Simulation summary

Compound; Symmetry; Method; Result
monoclinic Lu2BiSbO8; C2; r2SCAN+D3(BJ)-ATM; "unit cell volume 294.2 Å³; number of atoms in the cell 24"
cubic potassium vanadium molybdenum fluoride (KVMoF6); F-43m; HSE; "cell volume 559.4 Å³; number of atoms in the cell 36"
tetragonal Ru-Ir-Ni-Al compound RuIrNi3Al5; P4mm; r²SCAN; "unit cell volume 124.2 Å³; number of atoms in the cell 10"
trigonal rhodium silicide (Rh3Si2); P-3m1; r²SCAN; unit cell volume (Z = 1) 68.90 Å³
orthorhombic MgCo6AsP3; Amm2; r²SCAN; "unit cell volume 253.9 Å³; number of atoms in the cell 22"
NiZrWN4; P-1; r²SCAN; "unit cell volume 339.4 Å³; number of atoms in the cell 28"
orthorhombic aluminum gallium arsenide (Al2GaAs3); Imm2; MACE-MPA-0 (machine-learned potential); "unit-cell volume 281.8 Å³; number of atoms in the cell 12"
Bi2MoO6; P21/c; r2SCANh; "unit cell volume 2182 Å³; number of formula units Z 16"